First-principles data

compound & space group & functional & result \\
\hline
TbBi₂O₄I & No. 123 & r2SCAN & root-mean-square displacement of Tb along one axis at 0 K 0.032 angstrom; root-mean-square displacement of Bi along one axis at 0 K 0.030 angstrom; root-mean-square displacement of O along one axis at 0 K 0.056 angstrom; root-mean-square displacement of I along one axis at 0 K 0.044 angstrom \\
telluronevskite (Bi3TeSe2) & P-3m1 & r2SCAN+rVV10 & root-mean-square displacement of Bi along one axis at 0 K 0.039 angstrom; root-mean-square displacement of Te along one axis at 0 K 0.041 angstrom; root-mean-square displacement of Se along one axis at 0 K 0.046 angstrom \\